DFT results

Within PET-OMat-S (machine-learned potential), CaZrIr6Si4 (P6/mmm) is found to have a volume of the unit cell of 194.2 Å³, a number of atoms in the cell of 12 and a volume per atom of 16.18 Å³.

Within PBEsol, Sn2BiTaO6 (Amm2) is found to have a volume of the conventional unit cell (20 atoms) of 323.0 Å³ and a volume per atom of 16.15 Å³.

MnRh2Pt8 (C2/m) was studied in r2SCAN, where its unit-cell volume equals 327.8 Å³, its number of atoms in the cell equals 22 and its volume per atom equals 14.90 Å³.

ScCo3C (Pm-3m) was studied in LDA, where its cell volume V equals 51.93 Å³ and its number of atoms in the cell equals 5.

Within PBEsol, CSiO4 (C2221) is found to have a unit cell volume (24 atoms) of 244.7 Å³.

Within PBEsol, Ti8N5 (P-4m2) is found to have a conventional cell volume (Z = 1) of 147.1 Å³.

W2Mo3S6Se4 (Cm) was studied in r2SCAN+D3(BJ), where its unit cell volume equals 568.9 Å³ and its number of formula units Z equals 2.

Within r2SCAN, Ca2Ti7O16 (R-3) is found to have a unit cell volume (hexagonal axes, Z = 3) of 780.0 Å³ and a volume per atom of 10.40 Å³.

Within PBEsol, CsRbZn2As2 (P-3m1) is found to have a conventional cell volume (6 atoms) of 172.9 Å³ and a volume per atom of 28.82 Å³.

Ti2NbAl2 (Amm2) was studied in PBEsol, where its volume of the conventional unit cell (Z = 2) equals 162.3 Å³.

CdAl8B14 (P-6m2) was studied in r2SCAN, where its volume of the conventional unit cell equals 216.7 Å³ and its number of atoms in the cell equals 23.

Within PBEsol, Se (P3121) is found to have a conventional cell volume (3 atoms) of 71.99 Å³.

Within r2SCAN, SrCuSeF (P4/nmm) is found to have a unit cell volume (8 atoms) of 145.4 Å³.

Ti6PdSn (Pm-3) was studied in r2SCAN+SOC, where its unit-cell volume (Z = 1) equals 135.0 Å³.

HfFe4P2 (P42/mnm) was studied in r2SCAN, where its volume of the unit cell equals 177.1 Å³ and its number of formula units Z equals 2.

MgGa2SiAs4 (I-42m) was studied in HSEsol, where its unit-cell volume (16 atoms) equals 362.6 Å³.

TiO2 (C2) was studied in r2SCAN, where its cell volume (Z = 8) equals 340.1 Å³ and its volume per atom equals 14.17 Å³.

Within PET-OMat-S (machine-learned potential), Fe3RuCu2Al6 (I4mm) is found to have a volume of the conventional unit cell of 302.0 Å³ and a number of atoms in the cell of 24.

UPd2Si2 (I4/mmm) was studied in PET-OMat-S (machine-learned potential), where its unit cell volume (Z = 2) equals 169.6 Å³.

Within r2SCAN, Tm2CrS4 (Pca21) is found to have a unit cell volume of 1147 Å³ and a number of formula units Z of 8.

Within RPBE, CaPd2As2 (I4/mmm) is found to have a unit cell volume (Z = 2) of 201.1 Å³.

Within HSE06, In4Al3N2Sb5 (R3m) is found to have a unit cell volume (hexagonal axes) of 1113 Å³, a number of atoms in the cell of 42 and a volume per atom of 26.49 Å³.

Hf2Sn2C (P-3m1) was studied in r2SCAN, where its conventional cell volume (5 atoms) equals 103.1 Å³ and its volume per atom equals 20.63 Å³.

Within r2SCAN, LuHfNbO6 (Pc) is found to have a cell volume V (Z = 2) of 210.2 Å³.

Within AM05, W (Im-3m) is found to have a volume of the unit cell (2 atoms) of 30.87 Å³.

Within PBEsol, SnGe2 (P-3m1) is found to have a volume of the unit cell of 160.0 Å³ and a number of atoms in the cell of 6.

Within PET-OMat-S (machine-learned potential), PtCoSi2 (Pmn21) is found to have a conventional cell volume of 108.8 Å³ and a number of formula units Z of 2.

Within SevenNet-0 (machine-learned potential), β-Sn3N4 is found to have a conventional cell volume of 243.6 Å³ and a number of formula units Z of 2.

CsYIn2Br6 (R3) was studied in WC, where its unit cell volume (hexagonal axes) equals 1171 Å³ and its number of atoms in the cell equals 30.

Within r2SCAN+rVV10, Fr2LiTlCl6 (Fm-3m) is found to have a cell volume (Z = 4) of 1130 Å³.

Within HISS, MgScZnGa (Pmmm) is found to have a conventional cell volume of 72.76 Å³ and a number of atoms in the cell of 4.

Within PET-OMAD-S (machine-learned potential), SnGe3Se2Te2 (C2/m) is found to have a unit cell volume (16 atoms) of 396.2 Å³.